DFT results

r²SCAN with spin–orbit coupling run on CsNa2Be6(BO3)5 [C2], holes (remark: The holes are so heavy that they may hop rather than move in bands, which the calculation assumes) finished: Seebeck coefficient at 600 K and a carrier concentration of 1e+18 cm⁻³ = 804 μV/K, Seebeck coefficient at 600 K and a carrier concentration of 1e+19 cm⁻³ = 606 μV/K, Seebeck coefficient at 600 K and a carrier concentration of 1e+20 cm⁻³ = 408 μV/K, Seebeck coefficient at 600 K and a carrier concentration of 1e+21 cm⁻³ = 209 μV/K
r²SCAN with spin–orbit coupling run on Be₃Se₄Zn [P4̄3m], electrons in the conduction band finished: Seebeck coefficient at 600 K and a carrier concentration of 1e+18 cm⁻³ = -582 μV/K, Seebeck coefficient at 600 K and a carrier concentration of 1e+19 cm⁻³ = -384 μV/K, Seebeck coefficient at 600 K and a carrier concentration of 1e+20 cm⁻³ = -195 μV/K, Seebeck coefficient at 600 K and a carrier concentration of 1e+21 cm⁻³ = -62 μV/K
r²SCAN with spin–orbit coupling run on CdTe₂Zn [R3m], positive charge carriers (holes) finished: Seebeck coefficient at 600 K and a carrier concentration of 1e+18 cm⁻³ = 530 μV/K, Seebeck coefficient at 600 K and a carrier concentration of 1e+19 cm⁻³ = 338 μV/K, Seebeck coefficient at 600 K and a carrier concentration of 1e+20 cm⁻³ = 176 μV/K, Seebeck coefficient at 600 K and a carrier concentration of 1e+21 cm⁻³ = 58 μV/K
HSE06 with spin–orbit coupling run on AgS₂Sc [P3̄m1], positive charge carriers (holes) finished: Seebeck coefficient at 600 K and a carrier concentration of 1e+18 cm⁻³ = 660 μV/K, Seebeck coefficient at 600 K and a carrier concentration of 1e+19 cm⁻³ = 465 μV/K, Seebeck coefficient at 600 K and a carrier concentration of 1e+20 cm⁻³ = 288 μV/K, Seebeck coefficient at 600 K and a carrier concentration of 1e+21 cm⁻³ = 142 μV/K
HSE06 with spin–orbit coupling run on HfO₈Ti₃ [P1̄], electrons in the conduction band (remark: The electrons are so heavy that they may hop rather than move in bands, which the calculation assumes) finished: Seebeck coefficient at 600 K and a carrier concentration of 1e+18 cm⁻³ = -822 μV/K, Seebeck coefficient at 600 K and a carrier concentration of 1e+19 cm⁻³ = -623 μV/K, Seebeck coefficient at 600 K and a carrier concentration of 1e+20 cm⁻³ = -425 μV/K, Seebeck coefficient at 600 K and a carrier concentration of 1e+21 cm⁻³ = -228 μV/K
HSE06 with spin–orbit coupling run on Ca5Ge3O11 [P-1], electrons finished: Seebeck coefficient at 600 K and a carrier concentration of 1e+18 cm⁻³ = -484 μV/K, Seebeck coefficient at 600 K and a carrier concentration of 1e+19 cm⁻³ = -289 μV/K, Seebeck coefficient at 600 K and a carrier concentration of 1e+20 cm⁻³ = -118 μV/K
r²SCAN with spin–orbit coupling run on K₃LiNa₂O₆Te [Cc], positive charge carriers (holes) (remark: The holes are so heavy that they may hop rather than move in bands, which the calculation assumes) finished: Seebeck coefficient at 600 K and a carrier concentration of 1e+18 cm⁻³ = 819 μV/K, Seebeck coefficient at 600 K and a carrier concentration of 1e+19 cm⁻³ = 621 μV/K, Seebeck coefficient at 600 K and a carrier concentration of 1e+20 cm⁻³ = 422 μV/K, Seebeck coefficient at 600 K and a carrier concentration of 1e+21 cm⁻³ = 225 μV/K
r²SCAN with spin–orbit coupling run on AlLa₃MgS₇ [P6₃], positive charge carriers (holes) finished: Seebeck coefficient at 600 K and a carrier concentration of 1e+18 cm⁻³ = 653 μV/K, Seebeck coefficient at 600 K and a carrier concentration of 1e+19 cm⁻³ = 455 μV/K, Seebeck coefficient at 600 K and a carrier concentration of 1e+20 cm⁻³ = 265 μV/K, Seebeck coefficient at 600 K and a carrier concentration of 1e+21 cm⁻³ = 104 μV/K
r²SCAN with spin–orbit coupling run on Ca₁₁O₁₈SSi₄ [I4/mmm], electrons in the conduction band finished: Seebeck coefficient at 600 K and a carrier concentration of 1e+18 cm⁻³ = -488 μV/K, Seebeck coefficient at 600 K and a carrier concentration of 1e+19 cm⁻³ = -293 μV/K, Seebeck coefficient at 600 K and a carrier concentration of 1e+20 cm⁻³ = -120 μV/K
r²SCAN with spin–orbit coupling run on Al₄C₄Th [I4/m], electrons in the conduction band (remark: The undoped crystal's own electrons and holes change the coefficient by 10 μV/K or more up to 10¹⁹ per cm³ at 300 K, up to 10²⁰ at 600 K and up to 10²⁰ at 900 K, and the second set's often at heavier doping and lower temperature too. Those values hang on the gap, and on giving electrons and holes the same relaxation time. r2SCAN usually makes a gap too narrow. HSE06 gives these bands a gap of 0.35 eV) finished: Seebeck coefficient at 600 K and a carrier concentration of 1e+18 cm⁻³ = -93 μV/K, Seebeck coefficient at 600 K and a carrier concentration of 1e+19 cm⁻³ = -124 μV/K, Seebeck coefficient at 600 K and a carrier concentration of 1e+20 cm⁻³ = -192 μV/K, Seebeck coefficient at 600 K and a carrier concentration of 1e+21 cm⁻³ = -55 μV/K
r²SCAN with spin–orbit coupling run on Mg₂O₆TeZn [R3], positive charge carriers (holes) finished: Seebeck coefficient at 600 K and a carrier concentration of 1e+18 cm⁻³ = 822 μV/K, Seebeck coefficient at 600 K and a carrier concentration of 1e+19 cm⁻³ = 624 μV/K, Seebeck coefficient at 600 K and a carrier concentration of 1e+20 cm⁻³ = 426 μV/K, Seebeck coefficient at 600 K and a carrier concentration of 1e+21 cm⁻³ = 232 μV/K
r²SCAN with spin–orbit coupling run on wurtzite AlP [P6₃mc], electrons in the conduction band finished: Seebeck coefficient at 600 K and a carrier concentration of 1e+18 cm⁻³ = -631 μV/K, Seebeck coefficient at 600 K and a carrier concentration of 1e+19 cm⁻³ = -434 μV/K, Seebeck coefficient at 600 K and a carrier concentration of 1e+20 cm⁻³ = -249 μV/K, Seebeck coefficient at 600 K and a carrier concentration of 1e+21 cm⁻³ = -108 μV/K
r²SCAN with spin–orbit coupling run on AgO₄PdRh [Imma], electrons in the conduction band (remark: The undoped crystal's own electrons and holes change the coefficient by 10 μV/K or more up to 10¹⁸ per cm³ at 300 K, up to 10¹⁹ at 600 K and up to 10²⁰ at 900 K, and the second set's often at heavier doping and lower temperature too. Those values hang on the gap, and on giving electrons and holes the same relaxation time. r2SCAN usually makes a gap too narrow. HSE06 gives these bands a gap of 1.21 eV) finished: Seebeck coefficient at 600 K and a carrier concentration of 1e+18 cm⁻³ = -182 μV/K, Seebeck coefficient at 600 K and a carrier concentration of 1e+19 cm⁻³ = -228 μV/K, Seebeck coefficient at 600 K and a carrier concentration of 1e+20 cm⁻³ = -246 μV/K, Seebeck coefficient at 600 K and a carrier concentration of 1e+21 cm⁻³ = -117 μV/K
HSE06 with spin–orbit coupling run on cubic double perovskite Ba₂NbO₆Y, positive charge carriers (holes) finished: Seebeck coefficient at 600 K and a carrier concentration of 1e+18 cm⁻³ = 814 μV/K, Seebeck coefficient at 600 K and a carrier concentration of 1e+19 cm⁻³ = 616 μV/K, Seebeck coefficient at 600 K and a carrier concentration of 1e+20 cm⁻³ = 418 μV/K, Seebeck coefficient at 600 K and a carrier concentration of 1e+21 cm⁻³ = 221 μV/K
r²SCAN with spin–orbit coupling run on CuN₂Nb [R3̄m], positive charge carriers (holes) (remark: The undoped crystal's own electrons and holes change the coefficient by 10 μV/K or more up to 10¹⁸ per cm³ at 600 K and up to 10¹⁹ at 900 K, and the second set's often at heavier doping and lower temperature too. Those values hang on the gap, and on giving electrons and holes the same relaxation time. r2SCAN usually makes a gap too narrow. HSE06 gives these bands a gap of 1.12 eV) finished: Seebeck coefficient at 600 K and a carrier concentration of 1e+18 cm⁻³ = 274 μV/K, Seebeck coefficient at 600 K and a carrier concentration of 1e+19 cm⁻³ = 304 μV/K, Seebeck coefficient at 600 K and a carrier concentration of 1e+20 cm⁻³ = 167 μV/K, Seebeck coefficient at 600 K and a carrier concentration of 1e+21 cm⁻³ = 128 μV/K